formula; space group; method; intrinsic coercive electric field Ec [MV/cm]
AlO(OH); Pmn21; a switching path (energies and Berry phases in PBEsol); 4.0
NaBiTi2O6; #146; a switching path (energies and Berry phases in r²SCAN); 7.2
HoBiCd2O6; #146; a switching path (energies and Berry phases in r²SCAN); 17.5
wurtzite-derived Mg2SbN3; #36; a switching path (energies and Berry phases in r²SCAN+rVV10); 29.7
Al4CrO5(OH)5; #62; a symmetry test for polarity (on r²SCAN+rVV10's structure); 0.0
Li3VS4; #31; a switching path (energies and Berry phases in r²SCAN); 42.8
Pb2TiTcO6; #7; a switching path (energies and Berry phases in r²SCAN); 3.1